Simulation summary

* LiAuO2 [C2/c]: SevenNet-l3i5 (machine-learned potential) cell volume V 216.9 Å³, number of atoms in the cell 16
* Pb8Te [I4/mmm]: r2SCAN meta-GGA cell volume V 562.3 Å³, number of atoms in the cell 18
* Nb5V5Si6 [Pm]: r2SCAN meta-GGA cell volume V (Z = 1) 231.0 Å³, volume per atom 14.44 Å³
* CoPd3Ni4 [P4/mmm]: EAM (force field) cell volume V (Z = 1) 101.0 Å³, volume per atom 12.62 Å³
* Hf2TaMoSi2 [Pmn2_1]: r2SCAN meta-GGA cell volume V 203.4 Å³, number of formula units Z 2
* RuNi12Ga3 [P4/mmm]: DFT (PBEsol) cell volume V 176.2 Å³, number of formula units Z 1, volume per atom 11.01 Å³
* InGa3PAs3 [Pm]: PBE+D3(BJ) cell volume V 189.4 Å³, number of formula units Z 1
* GaTaO4 [P2_1]: r²SCAN+rVV10 cell volume V (Z = 2) 122.5 Å³
* MoS2 [P-6m2]: DFT-LDA cell volume V 56.81 Å³, number of atoms in the cell 3
* TeBr2 [P4_2/mnm]: DFT-LDA cell volume V 223.5 Å³, number of formula units Z 2
* Y2Ni3 [Cmce]: r²SCAN+rVV10 cell volume V 341.9 Å³, number of atoms in the cell 20
* GdCo3B2 [P6/mmm]: MACE-MPA-0 (machine-learned potential) cell volume V (6 atoms) 65.59 Å³
* In4GaB2P7 [Imm2]: PET-MAD-S 1.6+D3(BJ) (machine-learned potential) cell volume V (28 atoms) 558.6 Å³
* AlSb [F-43m]: PET-OMat-S (machine-learned potential) cell volume V (8 atoms) 241.8 Å³, volume per atom 30.23 Å³
* LiNO3 [R-3c]: SevenNet-0 (machine-learned potential) cell volume V (hexagonal axes, Z = 6) 302.0 Å³, volume per atom 10.07 Å³
* CaLaPd2As2 [P-3m1]: PET-OMat-S (machine-learned potential) cell volume V (6 atoms) 133.7 Å³
* Li2CdSnS4 [Pmn2_1]: HSE06+D3 cell volume V (Z = 2) 344.8 Å³, volume per atom 21.55 Å³
* MgHgZn2Te4 [Cm]: PET-OMat-S (machine-learned potential) cell volume V 520.7 Å³, number of atoms in the cell 16
* La4BiCl5 [C2/m]: r²SCAN+rVV10 cell volume V 611.6 Å³, number of atoms in the cell 20
* Ni3V2O8 [Cmce]: r2SCAN meta-GGA cell volume V (52 atoms) 547.6 Å³, volume per atom 10.53 Å³
* NiSi2O5 [P1]: r²SCAN+U cell volume V 812.2 Å³, number of atoms in the cell 64
* AgGe2As3 [Cc]: DFT (PBEsol) cell volume V (24 atoms) 567.2 Å³
* S [P3121]: PBE+D3(BJ) cell volume V 71.51 Å³, number of atoms in the cell 3, volume per atom 23.84 Å³
* Cs2UI6 [Fm-3m]: DFT (PBEsol) cell volume V (Z = 4) 1619 Å³
* BaReF6 [R-3]: SevenNet-l3i5 (machine-learned potential) cell volume V (hexagonal axes, 24 atoms) 572.2 Å³
* Cr5Te8 [P-3m1]: DFT-LDA cell volume V 303.0 Å³, number of atoms in the cell 13
* AcAs [Fm-3m]: r²SCAN+rVV10 cell volume V 264.2 Å³, number of atoms in the cell 8, volume per atom 33.03 Å³
* Ti2HfCN2 [Immm]: PET-OMat-S (machine-learned potential) cell volume V (Z = 2) 127.3 Å³, volume per atom 10.61 Å³
* NbAu2 [P6/mmm]: sX-LDA cell volume V 50.52 Å³, number of atoms in the cell 3
* GaInO3 [R32]: MACE-MPA-0+D3(BJ) (machine-learned potential) cell volume V (hexagonal axes) 340.5 Å³, number of atoms in the cell 30, volume per atom 11.35 Å³
* HgZn7S6Se2 [P3m1]: SCAN cell volume V 333.6 Å³, number of atoms in the cell 16
* PbInO3 [Pm-3m]: DFT (PBEsol) cell volume V 71.68 Å³, number of formula units Z 1